Q: What does r²SCAN give for hexagonal Ga2 Hf6 Ru1 [P-62m, No. 189]?
A: The EFG V$_{zz}$ (Ru) is 16.2 ×10²¹ V/m², the electric field gradient asymmetry η at the ruthenium nucleus is 0.00, the Ru quadrupolar coupling constant C$_Q$ (absolute value) is 180 MHz, the highest Ru NQR frequency is 53.9 MHz, the EFG V$_{zz}$ (Ga) is 10.1 ×10²¹ V/m² and the electric field gradient asymmetry η at the gallium nucleus is 0.00.